DFT results

When an orthorhombic LaCrO3 (001)/rhombohedral LaAlO3 (10-14) stack is calculated with r²SCAN+rVV10 with HSE06 band edges, the valence-band offset (film minus the substrate) is 0.865 eV and the conduction-band offset (film minus the substrate) is 0.0283 eV.
When V<sub>2</sub>MoCr<sub>3</sub> (space group No. 65) is calculated with r²SCAN, the interband ε<sub>2</sub> averaged over 800–2500 nm is 21.
When Ag<sub>2</sub>HgGeTe<sub>3</sub>S (space group No. 8) is calculated with HSE06 + spin-orbit coupling, the Seebeck coefficient α (undoped, direction of maximum σ, T = 300 K) is -290 uV/K, the Seebeck coefficient α (undoped, direction of maximum σ, T = 600 K) is -245 uV/K, the Seebeck coefficient α (undoped, direction of maximum σ, T = 900 K) is -220 uV/K, the intrinsic S at T = 300 K along the principal axis with the second-largest σ is -341 uV/K, the intrinsic S at T = 600 K along the principal axis with the second-largest σ is -267 uV/K and the intrinsic S at T = 900 K along the principal axis with the second-largest σ is -250 uV/K.
We ran r²SCAN on Dy<sub>6</sub>IO<sub>12</sub> (space group No. 148) and found that its enthalpy of formation is -3.20 eV atom⁻¹.